First-principles data

Y4SiGeSe2 [Cmmm] by GGA-PBEsol => conventional cell volume (16 atoms) 376.8 Å³, volume per atom 23.55 Å³
ordered CdSe0.5Te0.5 [No. 31] by GGA-PBEsol => conventional cell volume 248.8 Å³, number of atoms in the cell 8, volume per atom 31.10 Å³